{"formula": "BaYCoMnO5", "sg": "Cm", "xc": "r2SCAN+U", "C46 [GPa]": -0.5}
{"formula": "PrAs", "sg": "Fm-3m", "xc": "r2SCAN+rVV10", "C11 [GPa]": 183, "C12 [GPa]": 21.9, "C44 [GPa]": 36.3}
{"formula": "La4Ga2Si5", "sg": "P2/m", "xc": "DFT (r2SCAN)", "C11 [GPa]": 129, "C12 [GPa]": 59.4, "C13 [GPa]": 26.9, "C22 [GPa]": 139, "C23 [GPa]": 51.8, "C33 [GPa]": 132}
{"formula": "Co2GeO4", "sg": "R-3m", "xc": "r2SCAN+U", "C11 [GPa]": 300, "C12 [GPa]": 145, "C13 [GPa]": 140, "C33 [GPa]": 311, "C44 [GPa]": 74.8, "C14 [GPa]": 8.9}
{"formula": "ScMgCu4", "sg": "F-43m", "xc": "DFT (r2SCAN)", "C11 [GPa]": 172, "C12 [GPa]": 84.7, "C44 [GPa]": 66.6}
{"formula": "Sr2Ir3PdGa4", "sg": "P-4m2", "xc": "DFT (r2SCAN)", "C11 [GPa]": 162, "C12 [GPa]": 72.9, "C13 [GPa]": 106, "C33 [GPa]": 164, "C44 [GPa]": 41.6, "C66 [GPa]": 34.7}
{"formula": "TlBr3", "sg": "C2/m", "xc": "r2SCAN+rVV10", "C46 [GPa]": -1.9}
{"formula": "NbFe6Al5", "sg": "Immm", "xc": "DFT (r2SCAN)", "C44 [GPa]": 112, "C55 [GPa]": 48.7, "C66 [GPa]": 113}
{"formula": "ZrPt5Si", "sg": "P4/mmm", "xc": "DFT (r2SCAN)", "C11 [GPa]": 328, "C12 [GPa]": 213, "C13 [GPa]": 167, "C33 [GPa]": 376, "C44 [GPa]": 82.3, "C66 [GPa]": 131}
{"formula": "ZrFe4Sn", "sg": "F-43m", "xc": "DFT (r2SCAN)", "C11 [GPa]": 164, "C12 [GPa]": 97.7, "C44 [GPa]": 79.7}
{"formula": "C6H17GeN3S3", "sg": "P-1", "xc": "r2SCAN+rVV10", "C11 [GPa]": 29.8, "C12 [GPa]": 15.7, "C13 [GPa]": 13.5, "C22 [GPa]": 22.9, "C23 [GPa]": 14.1, "C33 [GPa]": 31.9}
{"formula": "TlH3As4O12", "sg": "P1", "xc": "DFT (r2SCAN)", "C45 [GPa]": -1.6, "C46 [GPa]": -3.6, "C56 [GPa]": -0.8}
{"formula": "Y5GaSi2", "sg": "I4/mcm", "xc": "DFT (r2SCAN)", "C11 [GPa]": 130, "C12 [GPa]": 14.9, "C13 [GPa]": 46.2, "C33 [GPa]": 97.8, "C44 [GPa]": 48.8, "C66 [GPa]": 36.2}
{"formula": "K2Y4Cu4Se9", "sg": "C2/m", "xc": "DFT (r2SCAN)", "C44 [GPa]": 26.2, "C55 [GPa]": 26.6, "C66 [GPa]": 33.6, "C15 [GPa]": 4.7, "C25 [GPa]": 0.7, "C35 [GPa]": -2.2}
{"formula": "PrPd2Si2", "sg": "I4/mmm", "xc": "DFT (r2SCAN)", "C11 [GPa]": 212, "C12 [GPa]": 70.5, "C13 [GPa]": 107, "C33 [GPa]": 214, "C44 [GPa]": 75.8, "C66 [GPa]": 49.7}
{"formula": "SrCa4Mg2", "sg": "Cmmm", "xc": "DFT (r2SCAN)", "C44 [GPa]": 5.6, "C55 [GPa]": 7.2, "C66 [GPa]": 5.1}
{"formula": "Ni3(O2)4", "sg": "R-3", "xc": "r2SCAN+U", "C15 [GPa]": -3.3}
{"formula": "Gd3CuGeS7", "sg": "P6_3", "xc": "r2SCAN and HSE06", "C11 [GPa]": 128, "C12 [GPa]": 40.7, "C13 [GPa]": 53.8, "C33 [GPa]": 77.2, "C44 [GPa]": 39.4}
{"formula": "CuMg2(AsO4)2", "sg": "P-1", "xc": "DFT (r2SCAN)", "C11 [GPa]": 175, "C12 [GPa]": 70.8, "C13 [GPa]": 61.9, "C22 [GPa]": 129, "C23 [GPa]": 48.4, "C33 [GPa]": 144}
{"formula": "Sr13Mg2", "sg": "P-1", "xc": "DFT (r2SCAN)", "C24 [GPa]": 0.1, "C25 [GPa]": 1.5, "C26 [GPa]": -0.2, "C34 [GPa]": 1.2, "C35 [GPa]": -5.5, "C36 [GPa]": 0.6}
{"formula": "Y2Ni2Cu", "sg": "C2/c", "xc": "DFT (r2SCAN)", "C11 [GPa]": 113, "C12 [GPa]": 74.4, "C13 [GPa]": 83.7, "C22 [GPa]": 131, "C23 [GPa]": 81.4, "C33 [GPa]": 123}
{"formula": "Ca2ScPt3Si4", "sg": "P-4m2", "xc": "DFT (r2SCAN)", "C11 [GPa]": 163, "C12 [GPa]": 77.1, "C13 [GPa]": 103, "C33 [GPa]": 177, "C44 [GPa]": 45.8, "C66 [GPa]": 37.4}
{"formula": "Mo6Cr7", "sg": "R-3m", "xc": "DFT (r2SCAN)", "C11 [GPa]": 390, "C12 [GPa]": 242, "C13 [GPa]": 187, "C33 [GPa]": 435, "C44 [GPa]": 66.9, "C14 [GPa]": 15.1}
{"formula": "CoPdZn6", "sg": "P4/mmm", "xc": "DFT (r2SCAN)", "C11 [GPa]": 173, "C12 [GPa]": 83.0, "C13 [GPa]": 119, "C33 [GPa]": 151, "C44 [GPa]": 83.7, "C66 [GPa]": 57.4}
{"formula": "SmNi4Si", "sg": "Cmmm", "xc": "DFT (r2SCAN)", "C11 [GPa]": 246, "C12 [GPa]": 99.3, "C13 [GPa]": 115, "C22 [GPa]": 268, "C23 [GPa]": 120, "C33 [GPa]": 304}
{"formula": "Sr2Ni5Zn5", "sg": "Pmmm", "xc": "DFT (r2SCAN)", "C44 [GPa]": 41.0, "C55 [GPa]": 45.0, "C66 [GPa]": 60.0}
{"formula": "V6MnFe", "sg": "I4/mmm", "xc": "DFT (r2SCAN)", "C11 [GPa]": 211, "C12 [GPa]": 85.9, "C13 [GPa]": 60.7, "C33 [GPa]": 269, "C44 [GPa]": 65.9, "C66 [GPa]": 101}
{"formula": "ThCr2Si2-type YIr2Si2", "xc": "DFT (r2SCAN)", "C11 [GPa]": 337, "C12 [GPa]": 146, "C13 [GPa]": 104, "C33 [GPa]": 312, "C44 [GPa]": 109, "C66 [GPa]": 156}
{"formula": "La2Mg4PdCu", "sg": "Amm2", "xc": "DFT (r2SCAN)", "C11 [GPa]": 73.2, "C12 [GPa]": 46.8, "C13 [GPa]": 29.0, "C22 [GPa]": 73.1, "C23 [GPa]": 41.6, "C33 [GPa]": 92.7}
{"formula": "YMg4Ga2", "sg": "P4_2/mnm", "xc": "DFT (r2SCAN)", "C11 [GPa]": 66.6, "C12 [GPa]": 43.5, "C13 [GPa]": 45.9, "C33 [GPa]": 90.4, "C44 [GPa]": 43.7, "C66 [GPa]": 33.4}
{"formula": "Nb6P2N", "sg": "C2/m", "xc": "DFT (r2SCAN)", "C11 [GPa]": 278, "C12 [GPa]": 175, "C13 [GPa]": 172, "C22 [GPa]": 338, "C23 [GPa]": 140, "C33 [GPa]": 405}
{"formula": "MnNbF6", "sg": "P-1", "xc": "r2SCAN+U", "C11 [GPa]": 22.3, "C12 [GPa]": -7.4, "C13 [GPa]": 12.6, "C22 [GPa]": 30.7, "C23 [GPa]": 17.4, "C33 [GPa]": 56.4}